Q: What does r2SCAN give for trigonal SrBaSF2 (P3m1)?
A: The mass density is 4.30 g/cm^3, the decomposition energy (negative if stable) is 41 meV per atom and the cohesive energy is 5.17 eV per atom.

Q: What does AM05 give for VPd3 (Pm-3m) (-0.5% biaxial strain in the (001) plane)?
A: The theoretical band gap is 0.00 eV.

Task: estimate the r2SCAN result for triclinic V2TaAg2S6 (P-1).
Answer: theoretical band gap 0.41 eV

Task: estimate the r²SCAN shifted to the HSE06 gap result for rhombohedral KHf2As3O12 (R-3c).
Answer: E_onset (direct absorption, α = 1/μm) 7.00 eV, theoretical onset–gap separation (E_onset − E_gap) 0.71 eV, E_onset (direct absorption, α = 10/μm) 7.24 eV, α_direct at λ = 589 nm 0.00 per μm and limiting efficiency of a 0.5-micrometre-thick solar cell based on the direct absorption spectrum 0.0 %